Calculated properties

Task: estimate the r2SCAN result for La₄Ni₃Sn₈ [Pmm2].
Answer: resistivity times mean free path along worst axis 74.3 ×10⁻¹⁶ Ω m²

Task: estimate the r2SCAN result for BaRh3P2 [C2/m].
Answer: resistivity times mean free path along worst axis 54.9 ×10⁻¹⁶ Ω m²

Task: estimate the r2SCAN result for Mn5Al2SiB2 [P4/mbm].
Answer: resistivity times mean free path along worst axis 24.5 ×10⁻¹⁶ Ω m² and spin polarisation of current -13 %

Task: estimate the r2SCAN result for ScPd2Au8 [C2/m].
Answer: resistivity times mean free path along worst axis 18.5 ×10⁻¹⁶ Ω m²